Calculations on BaNb2O3(PO4)2 (R-3m) with DFT-r2SCAN yield an electrons per atom (filled shells, Ba 5p) of 6.0, a band centre from the valence band top (filled shells, Ba 5p) of -10.42 eV, an electrons per atom (filled shells, Nb 4d) of 2.5, a band centre from the valence band top (filled shells, Nb 4d) of -4.17 eV, an electrons per atom (filled shells, P 3p) of 1.0 and a band centre from the valence band top (filled shells, P 3p) of -4.99 eV.

Calculations on Mg14ZnCoO16 (Pmmm) with r2SCAN+U yield an electrons per atom (filled shells, Zn 3d) of 9.9, a band centre from the valence band top (filled shells, Zn 3d) of -5.06 eV, an electrons per atom (filled shells, Co 3d) of 7.2, a band centre from the valence band top (filled shells, Co 3d) of -2.62 eV, an electrons per atom (filled shells, O 2p) of 5.5 and a band centre from the valence band top (filled shells, O 2p) of -2.99 eV.

Calculations on C16H16FN3O4 (P-1) with r2SCAN+rVV10 yield an electrons per atom (filled shells, C 2p) of 2.6, a band centre from the valence band top (filled shells, C 2p) of -5.47 eV, an electrons per atom (filled shells, H 1s) of 0.6, a band centre from the valence band top (filled shells, H 1s) of -5.96 eV, an electrons per atom (filled shells, O 2p) of 4.4 and a band centre from the valence band top (filled shells, O 2p) of -4.71 eV.

Calculations on Ba2TaN3 (Cmce) with DFT-r2SCAN yield an electrons per atom (filled shells, Ba 5p) of 6.0, a band centre from the valence band top (filled shells, Ba 5p) of -12.01 eV, an electrons per atom (filled shells, Ta 5d) of 3.1, a band centre from the valence band top (filled shells, Ta 5d) of -2.60 eV, an electrons per atom (filled shells, N 2p) of 4.4 and a band centre from the valence band top (filled shells, N 2p) of -1.53 eV.

Calculations on K2Ag4Se3 (C2/m) with DFT-r2SCAN yield an electrons per atom (filled shells, K 3p) of 6.0, a band centre from the valence band top (filled shells, K 3p) of -14.20 eV, an electrons per atom (filled shells, Ag 4d) of 9.8, a band centre from the valence band top (filled shells, Ag 4d) of -4.18 eV, an electrons per atom (filled shells, Se 4p) of 5.0 and a band centre from the valence band top (filled shells, Se 4p) of -2.58 eV.

With r2SCAN+U, we obtain for CuPdRh2O6 (Cmmm) an electrons per atom (filled shells, Cu 3d) of 9.3, a band centre from the Fermi level (filled shells, Cu 3d) of -3.79 eV, an electrons per atom (filled shells, Pd 4d) of 8.3, a band centre from the Fermi level (filled shells, Pd 4d) of -3.07 eV, an electrons per atom (filled shells, Rh 4d) of 7.0 and a band centre from the Fermi level (filled shells, Rh 4d) of -3.09 eV.

With r2SCAN+rVV10, we obtain for NH4Ga(NH3)F4 (C2/m) an electrons per atom (filled shells, H 1s) of 0.4, a band centre from the valence band top (filled shells, H 1s) of -5.77 eV, an electrons per atom (filled shells, F 2p) of 5.7 and a band centre from the valence band top (filled shells, F 2p) of -1.71 eV.

Calculations on RbK2TeF (P4/mmm) with r2SCAN+rVV10 yield an electrons per atom (filled shells, Rb 4p) of 6.0, a band centre from the valence band top (filled shells, Rb 4p) of -10.79 eV, an electrons per atom (filled shells, K 3p) of 6.0, a band centre from the valence band top (filled shells, K 3p) of -13.85 eV, an electrons per atom (filled shells, Te 5s) of 1.8 and a band centre from the valence band top (filled shells, Te 5s) of -8.93 eV.

Calculations on GdAl22O34 (P-1) with DFT-r2SCAN yield an electrons per atom (filled shells, Gd 5d) of 1.4, a band centre from the valence band top (filled shells, Gd 5d) of -3.15 eV, an electrons per atom (filled shells, Gd 4f) of 7.0, a band centre from the valence band top (filled shells, Gd 4f) of -6.86 eV, an electrons per atom (filled shells, Al 3p) of 0.7 and a band centre from the valence band top (filled shells, Al 3p) of -8.45 eV.

With r2SCAN+U, we obtain for clinopyroxene NaMnGe2O6 an electrons per atom (filled shells, Mn 3d) of 4.9, a band centre from the valence band top (filled shells, Mn 3d) of -3.73 eV, an electrons per atom (filled shells, Ge 4s) of 0.5, a band centre from the valence band top (filled shells, Ge 4s) of -8.45 eV, an electrons per atom (filled shells, Ge 4p) of 1.0 and a band centre from the valence band top (filled shells, Ge 4p) of -5.29 eV.

With r2SCAN+rVV10, we obtain for C4H16N10O6Se (P-1) an electrons per atom (filled shells, C 2p) of 1.9, a band centre from the valence band top (filled shells, C 2p) of -7.27 eV, an electrons per atom (filled shells, H 1s) of 0.4, a band centre from the valence band top (filled shells, H 1s) of -8.48 eV, an electrons per atom (filled shells, O 2p) of 4.9 and a band centre from the valence band top (filled shells, O 2p) of -4.14 eV.

Calculations on Y7AsP5 (Cmcm) with DFT-r2SCAN yield an electrons per atom (filled shells, Y 4d) of 2.0, an electrons per atom (filled shells, As 4s) of 1.6, a band centre from the Fermi level (filled shells, As 4s) of -11.22 eV, an electrons per atom (filled shells, As 4p) of 4.0, a band centre from the Fermi level (filled shells, As 4p) of -3.16 eV and an electrons per atom (filled shells, P 3p) of 4.0.

Calculations on MnCrVSe4 (Cm) with DFT-r2SCAN yield an electrons per atom (filled shells, Mn 3d) of 5.3, a band centre from the Fermi level (filled shells, Mn 3d) of -3.62 eV, an electrons per atom (filled shells, Cr 3d) of 4.7, a band centre from the Fermi level (filled shells, Cr 3d) of -2.66 eV, an electrons per atom (filled shells, V 3d) of 3.7 and a band centre from the Fermi level (filled shells, V 3d) of -1.71 eV.

With DFT-r2SCAN, we obtain for Co7Pt3 (C2/m) an electrons per atom (filled shells, Co 3d) of 7.7, a band centre from the Fermi level (filled shells, Co 3d) of -2.91 eV, an electrons per atom (filled shells, Pt 5d) of 9.1 and a band centre from the Fermi level (filled shells, Pt 5d) of -4.06 eV.

Calculations on Cu2Au5In (I4/mmm) with DFT-r2SCAN yield an electrons per atom (filled shells, In 5p) of 2.6 and a band centre from the Fermi level (filled shells, In 5p) of -4.27 eV.

Calculations on TlMnPuBr6 (P-31c) with r2SCAN+U yield an electrons per atom (filled shells, Pu 5f) of 5.2, a band centre from the valence band top (filled shells, Pu 5f) of -0.57 eV, an electrons per atom (filled shells, Br 4p) of 5.4 and a band centre from the valence band top (filled shells, Br 4p) of -2.04 eV.

With r2SCAN+U, we obtain for alpha-FeSO4 (Cmcm) an electrons per atom (filled shells, Fe 3d) of 6.2, a band centre from the valence band top (filled shells, Fe 3d) of -3.35 eV, an electrons per atom (filled shells, S 3p) of 1.2, a band centre from the valence band top (filled shells, S 3p) of -8.05 eV, an electrons per atom (filled shells, O 2p) of 5.0 and a band centre from the valence band top (filled shells, O 2p) of -4.82 eV.

Calculations on C4H10K2O12P4Zn2 (P-1) with r2SCAN+rVV10 yield an electrons per atom (filled shells, C 2p) of 3.4, a band centre from the valence band top (filled shells, C 2p) of -3.85 eV, an electrons per atom (filled shells, P 3p) of 1.3, a band centre from the valence band top (filled shells, P 3p) of -4.92 eV, an electrons per atom (filled shells, O 2p) of 5.1 and a band centre from the valence band top (filled shells, O 2p) of -2.61 eV.

Calculations on RaEuHfSnO6 (F-43m) with DFT-r2SCAN yield an electrons per atom (filled shells, Eu 5d) of 0.7, a band centre from the valence band top (filled shells, Eu 5d) of -5.42 eV, an electrons per atom (filled shells, Eu 4f) of 7.0, a band centre from the valence band top (filled shells, Eu 4f) of -0.10 eV, an electrons per atom (filled shells, Hf 5d) of 1.7 and a band centre from the valence band top (filled shells, Hf 5d) of -6.24 eV.

With r2SCAN+rVV10, we obtain for K3YU2Se6 (C2/m) an electrons per atom (filled shells, K 3p) of 6.0, a band centre from the valence band top (filled shells, K 3p) of -14.94 eV, an electrons per atom (filled shells, Y 4d) of 1.7, an electrons per atom (filled shells, U 6d) of 2.0, an electrons per atom (filled shells, U 5f) of 3.2 and a band centre from the valence band top (filled shells, U 5f) of -0.27 eV.

Calculations on TaNb4Se2S2 (C2/m) with DFT-r2SCAN yield an electrons per atom (filled shells, Ta 5d) of 4.0, a band centre from the Fermi level (filled shells, Ta 5d) of -2.92 eV, an electrons per atom (filled shells, Nb 4d) of 4.4, a band centre from the Fermi level (filled shells, Nb 4d) of -3.10 eV, an electrons per atom (filled shells, Se 4p) of 4.3 and a band centre from the Fermi level (filled shells, Se 4p) of -5.21 eV.

With DFT-r2SCAN, we obtain for Ca2GaSn (Amm2) an electrons per atom (filled shells, Ga 4s) of 1.5, a band centre from the Fermi level (filled shells, Ga 4s) of -5.81 eV, an electrons per atom (filled shells, Ga 4p) of 2.9, a band centre from the Fermi level (filled shells, Ga 4p) of -1.65 eV, an electrons per atom (filled shells, Sn 5s) of 1.5 and a band centre from the Fermi level (filled shells, Sn 5s) of -7.15 eV.

With DFT-r2SCAN, we obtain for NiPdZnIn (F-43m) an electrons per atom (filled shells, In 5s) of 1.2, a band centre from the Fermi level (filled shells, In 5s) of -6.70 eV, an electrons per atom (filled shells, In 5p) of 2.7 and a band centre from the Fermi level (filled shells, In 5p) of -3.75 eV.

Calculations on Y7RhS5 (Cmcm) with DFT-r2SCAN yield an electrons per atom (filled shells, Y 4d) of 2.1, an electrons per atom (filled shells, Rh 4d) of 8.4, a band centre from the Fermi level (filled shells, Rh 4d) of -2.32 eV, an electrons per atom (filled shells, S 3p) of 4.6 and a band centre from the Fermi level (filled shells, S 3p) of -5.39 eV.